DFT results

crystal & space group & method & remark & result \\
\hline
Mg₂PtO₄ & Cmmm & r²SCAN & - & conventional cell volume 154.3 Å³; number of formula units Z 2; volume per atom 11.02 Å³ \\
PbHgS₂ & P3̄m1 & PBEsol & - & unit-cell volume (Z = 1) 93.13 Å³ \\
InGaAlAs₃ & Imm2 & PET-OMAD-S (machine-learned potential) & - & volume of the unit cell 294.4 Å³; number of formula units Z 2 \\
MgZn₃Sn₂O₈ & R3̄m & MACE-MPA-0 (machine-learned potential) & - & cell volume V (hexagonal axes) 499.2 Å³; number of formula units Z 3; volume per atom 11.88 Å³ \\
CaAlSiO₄F & C2/c & r²SCAN & - & cell volume 344.0 Å³; number of atoms in the cell 32 \\
Cm(NO₃)(OH)₂ & P2₁ & r2SCAN+rVV10 & - & unit cell volume (18 atoms) 181.4 Å³; volume per atom 10.08 Å³ \\
B₆C & R3̄m & HSE06 & - & unit cell volume (hexagonal axes, Z = 6) 323.5 Å³ \\
Ti₄HfCN₄ & R3m & PBE & - & volume of the unit cell (hexagonal axes) 305.3 Å³; number of atoms in the cell 30 \\
hcp palladium & - & MACE-MPA-0 (machine-learned potential) & - & cell volume V 31.23 Å³; number of atoms in the cell 2 \\
CaAuIn₃ & I4mm & HSE12+SOC & - & conventional cell volume (Z = 2) 251.1 Å³ \\
La₄SnAsTe₂ & P2/m & r2SCAN+rVV10 & - & volume of the conventional unit cell 265.9 Å³; number of formula units Z 1 \\
Rb₂NaAu₃Bi₂ & R3̄m & r2SCAN+rVV10 & - & unit cell volume (hexagonal axes, 48 atoms) 1449 Å³ \\
Cu₂PdZn₃ & P4/mmm & r²SCAN & - & volume of the unit cell (Z = 1) 77.77 Å³ \\
Mg₄Mn₃Ga₃ & Im3̄ & r²SCAN & - & conventional cell volume (160 atoms) 2818 Å³ \\
PuCo₂ & Fd3̄m & r²SCAN & doubtful & volume of the unit cell (24 atoms) 351.7 Å³ \\
Ti3MoCo2Ge3 & Amm2 & r²SCAN & - & unit cell volume 255.8 Å³; number of formula units Z 2 \\
SrAg₂O₂ & I4₁/amd & r²SCAN & - & unit cell volume 333.6 Å³; number of formula units Z 4 \\
La₂AuAl₇ & P4mm & r²SCAN & - & unit cell volume 210.2 Å³; number of atoms in the cell 10 \\
ordered ZnS₀.₅Te₀.₅ & R3m & SevenNet-l3i5 (machine-learned potential) & - & unit cell volume (hexagonal axes) 299.5 Å³; number of atoms in the cell 12 \\
wulfenite (lead molybdate) & - & HSE06 & - & volume of the unit cell 363.8 Å³; number of formula units Z 4 \\
Li₂TiTeO₆ & R3 & HSE06 & - & cell volume V (hexagonal axes) 321.1 Å³; number of formula units Z 3 \\
CoV & Pm-3m & MS1 & - & conventional cell volume 24.16 Å³; number of formula units Z 1; volume per atom 12.08 Å³ \\
Ti₂InGe & P6₃/mmc & MACE-MPA-0 (machine-learned potential) & - & cell volume V 153.5 Å³; number of atoms in the cell 8 \\
thallium indium disulfide & I4/mcm & PBEsol & - & cell volume (Z = 4) 396.5 Å³ \\
WTi₅ & R32 & MACE-MPA-0 (machine-learned potential) & - & unit cell volume (hexagonal axes, 18 atoms) 303.9 Å³ \\
Pt8Ag & I4/mmm & PBEsol & - & cell volume 276.0 Å³; number of atoms in the cell 18 \\
LiSn₂As₂ & R3̄m & PBE+D3 & - & conventional cell volume (hexagonal axes) 338.1 Å³; number of formula units Z 3 \\
BiNO₄ & Aem2 & rVV10 & - & cell volume V (24 atoms) 326.9 Å³; volume per atom 13.62 Å³ \\
chalcopyrite silver indium telluride & - & PBEsol & - & unit-cell volume (Z = 4) 524.8 Å³ \\
La₃Co₄In₄ & C2/m & PBE & - & unit cell volume (Z = 2) 479.6 Å³ \\
wadsleyite (Mg2SiO4) & Imma & r²SCAN & - & cell volume (56 atoms) 535.7 Å³; volume per atom 9.566 Å³ \\
zirconium disulfide & R3̄m & r2SCAN+D3(BJ) & - & unit cell volume (hexagonal axes, Z = 9) 618.9 Å³ \\